Calculated properties

Task: estimate the r2SCAN+rVV10 result for TcAgCl₆ in C2/m.
Answer: total spin moment 0.00 μB per formula unit

Task: estimate the DFT-r2SCAN result for AlGa₄Mn in I4/mcm.
Answer: total magnetic moment 0.00 μB/formula unit

Q: What does DFT-r2SCAN give for BeZnTe₂ in I4̄2d?
A: The magnetic moment is 0.00 μB/formula unit.

Q: What does PBEsol+SOC give for hexagonal gadolinium oxide (remark: other calculations of this phase find no net moment)?
A: The magnetic moment is 13.91 μB per formula unit.

Task: estimate the DFT-r2SCAN result for BaMnCoP2 in P4/nmm.
Answer: total magnetic moment 0.00 μB/formula unit

Task: estimate the r2SCAN+rVV10 result for Nd₃CNCl₂ in Cm (remark: 4f moments left out).
Answer: total magnetic moment per formula unit 0.00 μB

Q: What does r2SCAN+rVV10 give for molybdenum trioxide (MoO₃) in Cm?
A: The magnetic moment is 0.00 μB per formula unit.

Task: estimate the DFT-r2SCAN result for Zr₄S₅ in C2/m.
Answer: total spin moment 0.00 μB per formula unit